Within r2SCAN+rVV10, NiP$_{4}$Si$_{3}$ in P$\bar{4}$3m (remark: without LO-TO splitting) is found to have a highest phonon wavenumber at q = 0 (without LO–TO splitting) of 509 cm⁻¹.
rock-salt BaO in Fm-3m (at 3 GPa) was studied in PBEsol, where its Voigt–Reuss–Hill shear modulus equals 39.84 GPa, its Hill-averaged Young's modulus equals 104.4 GPa, its elastic stiffness c11 equals 164.1 GPa, its elastic stiffness c12 equals 55.78 GPa and its elastic stiffness c44 equals 32.39 GPa. In experiments on BaO (Fm-3m) at ambient pressure, the C12 is 48.1 GPa (single crystal, 293 K, ultrasonic). In experiments on BaO (cubic, Fm-3m) at ambient pressure, the C44 is 34.4 GPa (single crystal, 298 K). In experiments on BaO (rock salt, Fm-3m) at ambient pressure, the shear modulus is 35.55 GPa (single crystal, 298 K, Hill average from single-crystal constants, ultrasonic pulse). In experiments on BaO (rocksalt, Fm-3m) at ambient pressure, the C11 is 121 GPa.
A 2D sheet of BiSbSeTe$_{2}$ in R3m (2-layer) was studied in LAK, where its computed energy gap equals 0.8 eV.
F$_{5}$MnOV in P1 was studied in r2SCAN+U, where its crystal density equals 3.68 g/cc.
Within PBEsol, Mo$_{2}$Ta in P$\bar{3}$m1 is found to have a frequency of the lowest Γ-point optical mode (negative values denote imaginary frequencies) of 166.6 cm⁻¹, a basal-plane ρ$_{e}$-ph at room temperature of 4.553 μΩ cm, a phonon-limited resistivity along the c axis at room temperature of 4.255 μΩ cm, an EPC constant λ of 0.247 and an electronic mean free path ℓ at room temperature of 18.03 nm.
Within PBE, NbS$_{2}$V in P$\bar{3}$m1 is found to have a shear modulus of 101 GPa and a Young modulus of 246 GPa.
Au$_{3}$GeLi$_{3}$Sb$_{2}$ in Imm2 was studied in r2SCAN, where its lowest plasma energy ħω_p over all polarisations equals 5.27 eV, its solar-weighted absorptance of a planar surface equals 27 %, its plasmonic figure of merit −ε′/ε″ at 633 nm equals 2.36, its reflectivity R(λ = 633 nm) equals 81 %, its light transmittance τ$_{v}$ of a layer of thickness 10 nm under daylight illumination equals 63 % and its polarization-dependent reflectance difference (633 nm) equals 2 points.
LiRhSSe in P3m1 (temperature: 300, bands: hse06, carriers: holes, doping: 19) was studied in strained cells' stresses (r2SCAN), where its longitudinal elastic modulus (AMSET input) equals 116 GPa.
F$_{7}$PdV in Cm was studied in r2SCAN+U, where its average volume per atom equals 14 Å3/atom.
zinc blende SZn in F$\bar{4}$3m (under 10 GPa) was studied in PBEsol, where its Voigt–Reuss–Hill shear modulus equals 31.50 GPa, its Hill-averaged Young's modulus equals 86.93 GPa, its elastic stiffness c11 equals 144.5 GPa, its elastic stiffness c12 equals 108.8 GPa and its elastic stiffness c44 equals 46.06 GPa. Experimentally, SZn (F-43m) at ambient pressure has a Young's modulus of 74.5 GPa (Cleartran grade). Experimentally, SZn (cubic, F-43m) at ambient pressure has a C11 of 104.6 GPa (293 K) and a C12 of 65 GPa (single crystal). Experimentally, SZn (sphalerite, F-43m) at ambient pressure has a shear modulus of 31.5 GPa (298 K) and a C44 of 46.13 GPa (298 K).
Within r2SCAN, EuH$_{6}$Li$_{2}$Yb in P4/mmm is found to have a ΔE$_{f}$ of -0.6 eV per atom.
Co8Ge in R-3 was studied in r2SCAN, where its magnetic moment equals 1.6 μ_B/atom.